Within r²SCAN, La3YBi3Sb (Amm2) is found to have a mean bond length at the Bi site for 6-fold coordination of 3.282 angstrom.
Within r²SCAN, the monoclinic Y4Co4Ga(100) surface (C2/m, #12) (Y-terminated, with Y and Co beneath) is found to have an Y surface-atom displacement along the outward normal, referenced to the slab center of -0.18 angstrom.
Within r²SCAN, orthorhombic Li3TcO4 (Pmmn, #59) is found to have a hole effective mass along the c axis of 9.3 m0, an effective hole mass parallel to a of 17 m0 and a hole effective mass along the b axis of 23 m0.
Within r2SCAN+U+rVV10, monoclinic BaMnCl5 (Cc, #9) is found to have a barium 5p occupation number per atom of 6.0, an occupied Ba 5p band centre relative to the VBM of -11.24 eV, a manganese 3d occupation number per atom of 5.1, an occupied Mn 3d band centre relative to the VBM of -3.45 eV, a chlorine 3p occupation number per atom of 5.6 and an occupied Cl 3p band centre relative to the VBM of -1.79 eV.
Within HISS, cubic KSrRhH6 (F-43m, #216) is found to have an average electron effective mass of 0.58 m0.
Sc2NS (P63/mmc) was studied in r²SCAN, where its unscreened Drude plasma energy equals 3.84 eV, its minimum unscreened plasma energy over polarizations equals 1.47 eV, its lowest plasmon excitation energy equals 14.75 eV, its αs (opaque sample) equals 60 %, its VLT (10 nm film) equals 43 % and its width of the hyperbolic region equals 0.66 eV.
Within PBEsol, Ir5Pt3 (P4/mmm) (on the lattice of Ir5Rh3) is found to have a softest optical mode frequency at q = 0 (negative if unstable) of 57.99 cm^-1.
Ti9InGa2 (P4/mmm) was studied in r²SCAN, where its shear modulus equals 62.4 GPa, its elastic modulus (E) equals 158 GPa, its transverse contraction ratio equals 0.26, its density equals 5.63 g/cm^3, its bulk modulus −V(∂P/∂V) equals 110 GPa and its universal elastic anisotropy index equals 1.1.